Au₄In in Imma, #74 by r²SCAN+rVV10 => unit cell volume 363.9 Å³, number of atoms in the cell 20
cubic Cu₃N by HSE => unit cell volume (4 atoms) 55.66 Å³
La6AuIn2 in P-62m by N12 => unit cell volume 283.1 Å³, number of atoms in the cell 9, volume per atom 31.46 Å³
hcp Tl by r²SCAN => unit cell volume 59.96 Å³, number of atoms in the cell 2, volume per atom 29.98 Å³
Sc2MoSi5 in I4mm by GGA-PBEsol => unit cell volume (Z = 2) 238.9 Å³
LaZrSb in I4/mmm, #139 by r²SCAN+rVV10 => unit cell volume 336.5 Å³, number of formula units Z 4, volume per atom 28.04 Å³
K₂CdGe in Cmcm, #63 by GGA-PBEsol => unit cell volume (Z = 4) 523.2 Å³
CoSc(BO3)2 in R-3 by r²SCAN => unit cell volume (hexagonal axes, Z = 3) 266.7 Å³, volume per atom 8.890 Å³
CrReFeAl in Pmmm, #47 by HSEsol => unit cell volume 48.46 Å³, number of atoms in the cell 4
Ba₂Zr₂N₃F₃ in P4mm, #99 by GGA-PBE => unit cell volume (10 atoms) 175.7 Å³
MgTi₂N₂ in P4/nmm, #129 by r²SCAN => unit cell volume (10 atoms) 117.1 Å³
CsK2I3 in P-3m1 by AM05 => unit cell volume (Z = 1) 300.6 Å³
BaCd₂P₂ in P3̄m1, #164 by PET-OMAD-S (machine-learned potential) => unit cell volume (5 atoms) 123.8 Å³, volume per atom 24.75 Å³
Ba₂Sr₂Mg₄SiGe₃ in I4mm, #107 by PET-OMat-S (machine-learned potential) => unit cell volume 671.2 Å³, number of formula units Z 2
TaMo₇ in Immm, #71 by r²SCAN => unit cell volume 254.4 Å³, number of formula units Z 2, volume per atom 15.90 Å³
NiTaP2 in Pnma by GGA-PBE => unit cell volume (Z = 4) 220.8 Å³
cubic pyrochlore Ca₂Nb₂O₇ by r²SCAN => unit cell volume (Z = 8) 1136 Å³, volume per atom 12.91 Å³
AgAsO₃ in C2/c, #15 by GGA-PBE => unit cell volume 634.3 Å³, number of atoms in the cell 40, volume per atom 15.86 Å³
V3MoO6 in Ia-3 by r²SCAN+U => unit cell volume (Z = 8) 871.2 Å³, volume per atom 10.89 Å³
Tl₂Te₃ in C2/c, #15 by MACE-MPA-0 (machine-learned potential) => unit cell volume 709.8 Å³, number of formula units Z 4
U₂Mn in P6/mmm, #191 by r²SCAN => unit cell volume (3 atoms) 51.57 Å³
TaSn in I4/mmm, #139 by SG4 => unit cell volume 176.2 Å³, number of atoms in the cell 8
MgCdZn₄Se₆ in P3m1, #156 by HSE => unit cell volume 295.2 Å³, number of formula units Z 1
TiTaCoAl₅ in P4/mmm, #123 by AM05 (remark: not the ground state) => unit cell volume (8 atoms) 120.5 Å³
V5MoN6 in P-62m by PET-OMat-S (machine-learned potential) => unit cell volume 106.4 Å³, number of atoms in the cell 12
TiTa₂Ge₆ in C222, #21 by HSE => unit cell volume (Z = 2) 284.4 Å³, volume per atom 15.80 Å³
GaAl₂Sb₃ in P3m1, #156 by HSE => unit cell volume (Z = 2) 350.5 Å³
BiSeBr in P2₁/m, #11 by r²SCAN+D3(BJ) => unit cell volume (Z = 2) 192.2 Å³, volume per atom 32.03 Å³
TaNbCr4C4N2 in Imm2 by r²SCAN => unit cell volume (24 atoms) 220.2 Å³, volume per atom 9.175 Å³
W₃Al in Immm, #71 by PET-MAD-S 1.6 (machine-learned potential) => unit cell volume (Z = 2) 125.2 Å³
Mg₄₉Ge₁₇Bi₆Sb₄ in F4̄3m, #216 by r²SCAN => unit cell volume (304 atoms) 7375 Å³
Ta7C3 in C2/m by r²SCAN => unit cell volume (20 atoms) 286.4 Å³